Simulation summary

Compound	Symmetry	System	Theory	Result
m-ZrO2	-	Y_Zr-Cl_O complex	HSE	pairing energy (EF at midgap, energy cost of separating the pair) 0.48 eV; pairing energy (EF at the CBM, energy cost of separating the pair) 0.30 eV; pairing energy (neutral defects, energy cost of separating the pair) 4.86 eV
ZnFe2Ti2	Immm, orthorhombic	-	r²SCAN	ε2^inter(0.5 eV) 66; ε2^inter(0.75 eV) 44; ε2^inter(1 eV) 32; ε2^inter(1.25 eV) 28; ε2^inter(1.5 eV) 26; ε2^inter(2 eV) 22
Mn4Sc4Si7	I4/mmm, tetragonal	-	r²SCAN	largest atomic magnetic moment 2.35 μ_B; spontaneous magnetization 0.00 T; absolute spin polarisation at the Fermi level 0.00 %; ferromagnetic stabilization energy relative to the lowest competing magnetic order -50 meV per magnetic atom
C15H17AuBrN5	P-1, triclinic	-	r2SCAN+rVV10	average net Bader charge per Au atom 0.18 e; average net Bader charge per C atom 0.38 e; average net Bader charge per N atom -1.33 e; average net Bader charge per H atom 0.09 e; average net Bader charge per Br atom -0.78 e
Y8BTe4S3	R-3m, rhombohedral	Se_S, 1 in 6	GGA-PBEsol	substitution energy 0.6 eV
VTiN2	R-3m, rhombohedral	+2.4% uniaxial strain along [11-20], other dimensions held	GFN1-xTB (tight binding)	strain energy Es 6.124 meV atom⁻¹; uniaxial stress (+ tensile, − compressive) 7.824 GPa
Mg3Fe3P4O16	P1, triclinic	-	r2SCAN+U	calculated aV (lowest direct gap) 1.09 eV; volume dependence of the magnetic moment, ∂ln m/∂ln V 0.01; B 72.1 GPa
AlLiSe2	Pna21, orthorhombic	at 600 K	r²SCAN	upper cut-off frequency enclosing 50% of the integrated spectral thermal conductivity κ(ω) 37 cm⁻¹; upper cut-off frequency enclosing 90% of the integrated spectral thermal conductivity κ(ω) 98 cm⁻¹
Fe2RaS3	Amm2, orthorhombic	-	r²SCAN	iron electric field gradient (Vzz) 5.33 ×10²¹ V/m²; EFG asymmetry parameter η at the Fe site 0.69
Sn4Ca4Sr3	Immm, orthorhombic	-	r2SCAN shifted to the HSE06 gap with spin–orbit coupling	static refractive index n(0) 3.79; clamped-ion dielectric permittivity ε(∞) 14.4; real part of the complex refractive index at 589 nm 4.31; zero-frequency electronic birefringence Δn(0) 0.573; birefringence at 589 nm 0.998; direct absorption onset at α = 1 μm⁻¹ 0.57 eV
Ni5Fe7	Cmmm, orthorhombic	-	r²SCAN	product of resistivity and electron mean free path along the least favourable axis 11.5 ×10⁻¹⁶ Ω m²; spin polarization of the current 86 %
BiZrHfAs	P-3m1, trigonal	-	r²SCAN	⟨V_Bader⟩(Hf) 15.5 Å³; ⟨V_Bader⟩(Zr) 15.6 Å³; ⟨V_Bader⟩(Bi) 33.7 Å³; ⟨V_Bader⟩(As) 26.3 Å³